{"compound": "MoPbSe4", "space_group": "I4_1/a", "method": "PET-OMat-S (machine-learned potential)", "lowest optical phonon at the zone centre (negative if imaginary) [cm⁻¹]": 15.71}
{"compound": "Ni4Pt4Cu5", "space_group": "I4/m", "method": "r2SCAN", "calculated band gap [eV]": 0.00}
{"compound": "C2H10Cl4CuN2", "space_group": "P2_1/c", "method": "r²SCAN+rVV10", "quadrupole coupling size (Cu) [MHz]": 55.4, "highest NQR line (Cu) [MHz]": 27.7, "field gradient Vzz (C) [×10²¹ V/m²]": 3.73, "field gradient's asymmetry (C)": 0.40}
{"compound": "Hf2TiS6", "space_group": "C2/m", "system": "interstitial H, in the growth that favours it most", "method": "r²SCAN+rVV10 with HSE06 band edges", "remark": "further charges may be stable", "formation energy with Fermi level in mid gap [eV]": 0.54}
{"compound": "Pt3Pd3V", "space_group": "P6_3/m", "method": "r2SCAN", "shear modulus [GPa]": 70.5, "Young's modulus [GPa]": 192, "Poisson ratio": 0.36, "density [g/cm³]": 15.4, "hydrostatic bulk modulus [GPa]": 232, "universal anisotropy index": 0.27}
{"compound": "SnCu3La2Ge4", "space_group": "P-4m2", "method": "r2SCAN", "states at the Fermi level [per eV per atom]": 0.24}
{"compound": "Os4CoWSc2B2", "space_group": "P4/mbm", "system": "spin polarisation off", "method": "r2SCAN", "energy of formation [eV/atom]": -0.49}
{"compound": "CdPb4S5", "space_group": "I4/m", "method": "PBEsol", "calculated band gap [eV]": 0.74}
{"compound": "Sr4Te2BrCl3", "space_group": "Cm", "method": "rVV10", "remark": "doubtful", "hole mass (harmonic mean over directions) [m_e]": 0.754}
{"compound": "WN2", "space_group": "Fd-3m", "expt.": "WN2 (hexagonal): density = 7700 kg/m³", "method": "r2SCAN", "energy above hull [meV/atom]": 166, "cohesive energy [eV/atom]": 6.15, "density [g/cm³]": 4.58, "formation energy with spin-orbit coupling [eV/atom]": -0.283}
{"compound": "CsUVO6", "space_group": "P21/c", "system": "(100) surface, ending in Cs over O", "method": "r2SCAN", "surface energy [J/m2]": 0.29}
{"compound": "Ge(001) covered by GeO2", "expt.": "the interface of Ge with GeO2: valence band offset = 3.8 eV (Ge's edge is the higher)", "method": "r²SCAN with HSE06 band edges", "remark": "a learned potential made the glass; this method missed its lab check", "hole barrier [eV]": 3.05, "photoemission threshold [eV]": 1.74}
{"compound": "InSr3P3", "space_group": "Cmce", "method": "r²SCAN+rVV10", "gap slope with pressure [meV/GPa]": -30.2, "calculated gap slope with log volume [eV]": 1.49, "calculated least direct gap slope with log volume [eV]": 1.49, "hydrostatic bulk modulus [GPa]": 49.4}
{"compound": "ordered Hg0.5Zn0.5Se", "space_group": "Pna2_1", "method": "r²SCAN+rVV10", "field gradient Vzz (Zn) [×10²¹ V/m²]": 0.38, "field gradient's asymmetry (Zn)": 0.35, "quadrupole coupling size (Zn) [MHz]": 1.11, "highest NQR line (Zn) [MHz]": 0.327}
{"compound": "Ag2S3", "space_group": "R-3m", "system": "at p = 7.5 GPa", "method": "r²SCAN+D3(BJ)", "lattice constant a [Å]": 3.579, "lattice constant c [Å]": 22.16, "density [g/cm³]": 6.319, "mean distance to the nearest neighbour [Å]": 2.506, "shortest distance from Ag to its first shell of neighbours [Å]": 2.492, "longest distance from Ag to its first shell of neighbours [Å]": 2.561}
{"compound": "Ga2CuAsS2", "space_group": "I-4m2", "system": "temperature: 600 K", "method": "r2SCAN", "frequency below which heat is carried (50%) [cm-1]": 40, "frequency below which heat is carried (90%) [cm-1]": 98}
{"compound": "InCoZr", "space_group": "P-62m", "method": "r2SCAN", "reflectance (450 nm) [%]": 53, "reflectance (550 nm) [%]": 56, "reflectance (633 nm) [%]": 55, "reflectance (650 nm) [%]": 55}
{"compound": "C16H14N2OS", "space_group": "P2_1", "method": "r²SCAN+rVV10", "mean Bader basin volume (C) [Å³]": 9.3, "mean Bader basin volume (H) [Å³]": 6.3, "mean Bader basin volume (O) [Å³]": 18.0, "mean Bader basin volume (N) [Å³]": 23.4, "mean Bader basin volume (S) [Å³]": 26.7}
{"compound": "lanthanum zirconate", "space_group": "C2/m", "system": "+3% biaxial (001) strain at constant perpendicular cell length", "method": "SevenNet-l3i5 (machine-learned potential)", "energy relative to the unstrained cell [meV/atom]": 24.42, "mean in-plane stress, positive in tension [GPa]": 6.538}
{"compound": "La2MnAuC", "space_group": "P4/mmm", "method": "r2SCAN", "permittivity at 633 nm (ε1)": -0.79, "permittivity at 633 nm (ε2)": 14}
{"compound": "PdCu9Au2", "space_group": "P4/mmm", "method": "r2SCAN", "unscreened plasma energy of free electrons [eV]": 6.44, "least unscreened plasma energy over polarisations [eV]": 6.24, "plasmonic quality −ε1/ε2 at 633 nm": 1.0, "sunlight absorbed by an opaque piece [%]": 25, "daylight through a 10 nm film [%]": 34, "width of hyperbolic range [eV]": 0.00}
{"compound": "GaN covered by Si0.9Mg0.1O1.16N0.5", "method": "r²SCAN with hybrid band edges", "remark": "a learned potential made the glass; this method failed a lab check: barrier for electrons", "electron barrier [eV]": 3.031}
{"compound": "SnGa2Ag2", "space_group": "C2/m", "method": "r2SCAN", "electrons per atom (filled shells, Sn 5s)": 1.6, "band centre from the Fermi level (filled shells, Sn 5s) [eV]": -7.06, "electrons per atom (filled shells, Sn 5p)": 2.6, "band centre from the Fermi level (filled shells, Sn 5p) [eV]": -3.40}
{"compound": "Zn4Au8Ca", "space_group": "I4/mmm", "method": "r2SCAN", "elastic constant (C11) [GPa]": 175, "elastic constant (C12) [GPa]": 101, "elastic constant (C13) [GPa]": 84.8, "elastic constant (C33) [GPa]": 142, "elastic constant (C44) [GPa]": 13.0, "elastic constant (C66) [GPa]": 27.3}
{"compound": "InHfRu2", "space_group": "P4/mmm", "method": "r2SCAN", "permittivity at 633 nm (ε1)": 12, "permittivity at 633 nm (ε2)": 16}
{"compound": "Y4Ga2Al", "space_group": "R-3m", "method": "HSE06", "energy of formation [eV/atom]": -0.47}
{"compound": "W3NaSe3", "space_group": "P6_3/m", "method": "r²SCAN+rVV10", "volume [Å³/atom]": 20.9}
{"compound": "VBa3O6", "space_group": "Cmc2_1", "method": "r2SCAN", "field gradient Vzz (V) [×10²¹ V/m²]": -2.87, "field gradient's asymmetry (V)": 0.17, "quadrupole coupling size (V) [MHz]": 3.61, "highest NQR line (V) [MHz]": 0.772}
{"compound": "C12H12Cu2O4S4", "space_group": "P2_1/c", "method": "r²SCAN+rVV10", "mean Bader charge (Cu) [e]": 0.68, "mean Bader charge (H) [e]": 0.08, "mean Bader charge (C) [e]": 0.21, "mean Bader charge (O) [e]": -1.26, "mean Bader charge (S) [e]": 0.04}
{"compound": "wurtzite-stannite HgCu2SiSe4", "system": "neutral selenium-site vacancy (VSe), Wyckoff position 2a at (0, 0.65, 0.41), Se-rich limit", "method": "r2SCAN", "remark": "ends as Hg on Se's site beside a vacancy of Hg", "unrelaxed formation energy [eV]": 3.42, "change of net moment [μB]": 0.0}
{"compound": "TiAg2Fr2S4", "space_group": "P4_2/mcm", "method": "r²SCAN+rVV10", "energy above hull [meV/atom]": 0.0, "density [g/cm³]": 5.51, "formation energy with spin-orbit coupling [eV/atom]": -1.166}
{"compound": "Ga2ScNaCl6", "space_group": "P2_1/c", "method": "r²SCAN+rVV10", "quadrupole coupling size (Sc) [MHz]": 2.33, "highest NQR line (Sc) [MHz]": 0.476, "field gradient Vzz (Ga) [×10²¹ V/m²]": 1.06, "field gradient's asymmetry (Ga)": 0.44, "quadrupole coupling size (Ga) [MHz]": 4.40, "highest NQR line (Ga) [MHz]": 2.27}